r2SCAN meta-GGA run on ScGa7N8 (scandium gallium nitride) (space group Cm) (remark: signs depend on the cell's orientation) finished: piezoelectric charge constant (d31) = -0.1 pC/N, piezoelectric charge constant (d32) = 0.4 pC/N, piezoelectric charge constant (d33) = -0.3 pC/N, piezoelectric charge constant (d35) = -3.4 pC/N
DFT (PBEsol) run on Hf2CSb (space group P63/mmc) finished: K0 = 154 GPa